Simulation summary

According to r2SCAN+rVV10, MnYSrSe4 in P21/m, monoclinic has an elastic stiffness C44 of 21.4 GPa, an elastic stiffness C55 of 26.7 GPa, an elastic stiffness C66 of 5.8 GPa, an elastic stiffness C15 of -6.5 GPa, an elastic stiffness C25 of -2.0 GPa and an elastic stiffness C35 of 5.3 GPa.

At the HSE06+D3(BJ) level, β-indium(III) selenide in R-3m, rhombohedral shows a computed direct band gap of 1.035 eV. In experiments on it, the smallest direct gap is 1.16 eV (β, in the basal plane, 300 K, E perpendicular to c, absorption).

According to GGA-PBEsol, YZn2Al in Amm2 has a lowest q = 0 optical phonon frequency ν_opt (minus sign if imaginary) of 86.27 cm⁻¹, a λ_ep of 0.313 and an electron mean free path at 300 K of 7.441 nm.

At the r2SCAN+rVV10 level, the Ca2Cs3Cl7(0 0 1) surface in I4/mmm, tetragonal shows a surface energy per unit area of 0.15 J/m².

According to r²SCAN, C on O's site next to Ti on Hf's site in monoclinic HfO2 in P21/c has a trap level E_t − E_v (+4/+2) of 1.55 eV and a trap level E_t − E_v (+2/-2) of 2.34 eV.

According to HSE06 on a learned potential's paths, interstitial Na diffusion in Mn2Na14O9 in P-3, trigonal (ion charge: 1, path: the easiest) has a migration barrier of 0.66 eV.

At the r2SCAN+U shifted to the HSE06 gap level, WNbCaO6 in Pc, monoclinic shows a long-wavelength refractive index of 2.49, a high-frequency relative permittivity of 6.18, a refractive index at a wavelength of 589 nm of 2.25, a long-wavelength birefringence of 0.092, a birefringence at 589 nm of 0.370 and a lowest photon energy with direct absorption coefficient α_dir ≥ 1 μm⁻¹ of 1.33 eV.

At the MS-B86bl level, Ta4CoNi in Cmme shows a mean density of states in a window of roughly ±0.4 eV centred on E_F of 0.898 states/eV per atom.

According to r2SCAN+rVV10, CdC2O4·3H2O in P-1 has a hole mass along an axis tilted 5° from [101] of 3.1 m_0, a hole mass along an axis tilted 24° from [11−1] of 8.9 m_0 and an effective hole mass at 17 degrees from the direction perpendicular to the a–c plane of 15 m_0.

According to r²SCAN, the Al2Y2Ge3(3 1 1) surface in C2/m, monoclinic has a surface energy per unit area of 0.89 J/m².

At the r2SCAN+rVV10 level, AgSb4Te7 in P-3m1, trigonal shows an average Bader charge of Ag of 0.19 e, an average Bader charge of Sb of 0.59 e and an average Bader charge of Te of -0.37 e.

At the r²SCAN level, γ-zirconium monohydride shows a volumetric mass density of 5.84 g cm⁻³, an energy above the lowest-energy combination of other phases of -11 meV atom⁻¹, an E_coh of 4.49 eV per atom and an electronic DOS g(E_F) of 0.43 per eV per atom.

At the r2SCAN shifted to the HSE06 gap level, KBaCuH4 in P21/m shows a long-wavelength refractive index of 1.90, a high-frequency relative permittivity of 3.60, a refractive index at a wavelength of 589 nm of 1.99, a long-wavelength birefringence of 0.071, a birefringence at 589 nm of 0.088 and an Abbe number of 12.

At the r²SCAN level, YbRu2Si2 in I4/mmm shows a DOS at the Fermi level of 1.16 per eV per atom.

At the r2SCAN+U level, tetragonal PbTiO3 in P4mm shows a bulk elastic modulus of 71 GPa. Experimentally, it has a bulk modulus of 88 GPa (tetragonal perovskite, single crystal, Brillouin light scattering).

According to r²SCAN, AlNaK2O3 in Cmme, orthorhombic (T = 300 K) has an intragrain lattice thermal conductivity along a for a grain size of 100 nm of 4.5 W/(m·K), a grain-interior phonon thermal conductivity parallel to b at 100 nm grain size of 2.2 W/(m·K) and a κ_L along c in a single 100 nm grain of 2.1 W/(m·K).

According to r²SCAN, W2Zn2SrBa3O12 in R3m, rhombohedral has a lattice thermal conductivity κ_a at 300 K from r2SCAN BTE calculations of 2.30 W/(m·K), a r2SCAN lattice thermal conductivity κ_L in the b direction at 300 K from the phonon Boltzmann equation of 2.30 W/(m·K), a lattice contribution to the c-axis thermal conductivity at 300 K from Boltzmann transport theory at the r2SCAN level of 2.34 W/(m·K), a thermal-conductivity-weighted median phonon mean free path at 300 K from r2SCAN BTE calculations of 6.5 nm, an isotopically pure average lattice thermal conductivity at 300 K (r2SCAN, BTE) of 2.32 W/(m·K) and a four-phonon scattering rate of heat-carrying phonons normalized to their total rate at 300 K (Boltzmann equation, r2SCAN functional) of 21.3 %.

At the r²SCAN level, Ge0.05Si0.14Se0.81 glass (remark: a learned potential made the glass) shows a static dielectric constant ε_0 of 6.813.

At the r2SCAN+SOC level, mobile electrons in In2CaF8 in C2/m, monoclinic shows a peak thermoelectric power factor per relaxation time at 300 K of 3.2 ×10¹⁰ W/(m K² s), a peak thermoelectric power factor per relaxation time at 600 K of 8.8 ×10¹⁰ W/(m K² s) and a peak thermoelectric power factor per relaxation time at 900 K of 16 ×10¹⁰ W/(m K² s).

According to evGW0@r2SCAN, LiCa2PSe in P4/mmm has a computed band gap of 2.77 eV.

According to r2SCAN+rVV10, the Mg3Sb2S(11-21) surface in P-6m2, hexagonal has a workfunction of 5.31 eV.

According to r²SCAN, AgPd7 in Fm-3m, cubic (remark: metallic, and in good metals electrons carry most of the heat) has a bulk modulus divided by modulus of rigidity of 3.14, a longitudinal acoustic velocity of 4.57 km s⁻¹, a shear-wave speed c_s of 2.16 km s⁻¹, a v_m of 2.43 km s⁻¹, a Debye temperature T_D of 292 K and a κ_L,min of 0.80 W/(m·K).

At the r²SCAN level, RhBiSrO6 in P-31c, trigonal shows a volumetric mass density of 6.13 g cm⁻³.

According to rev-vdW-DF2, PdFeSe4 in C2/m, monoclinic (spiral order, spins rotating in 120° steps) (remark: doubtful) has a relative energy ΔE (FM start = 0) of 19.52 meV per Fe atom.

According to r²SCAN, Co2Si3 in P-3m1, trigonal has a Co-3d N(E_F) per eV per Co atom of 0.53 and a Si-3p N(E_F) per eV per Si atom of 0.12.

At the HSEsol level, Be3Ac4O9 in Amm2, orthorhombic shows a computed smallest direct gap of 4.81 eV, a computed band gap in the presence of spin-orbit coupling of 4.60 eV, a volumetric mass density of 7.33 g cm⁻³ and an energy above the lowest-energy combination of other phases of 92 meV atom⁻¹.

At the r²SCAN level, Y4Ag3F18 in I-43m shows a volumetric mass density of 5.62 g cm⁻³, an energy above the lowest-energy combination of other phases of 85 meV atom⁻¹ and an E_coh of 4.90 eV per atom.

According to r²SCAN, Ag2PdLa in Cmcm, orthorhombic has a TCR at 300 K of 0.34 % per K, an electrical resistivity at 77 K of 5.6 μΩ-cm, a resistivity of a 8 nm nanowire along the most favorable of the three axes at 300 K of 32 μΩ-cm, a current-weighted MFP at 300 K of 8.2 nm, a Drude momentum relaxation time at 300 K of 14 fs and an electronic thermal conductivity from the Wiedemann–Franz law at 300 K of 29 W/(m·K).

According to r²SCAN, Sr2IrIn6 in P-3m1 has a bulk elastic modulus of 51 GPa.

At the HSE06 level, Si0.49Al0.39Mg0.12O1.685 glass (remark: a learned potential made the glass) shows a computed bandgap energy with band tails included of 5.615 eV.

According to LDA, IrRuGe2 in P4/mmm, tetragonal has a V/N of 13.8 Å³/atom.

According to r2SCAN+rVV10, C4H12Cu3N20 in P-1 has a convex hull distance ΔE_hull of 400 meV atom⁻¹, an E_coh of 4.07 eV per atom and a volumetric mass density of 2.19 g cm⁻³.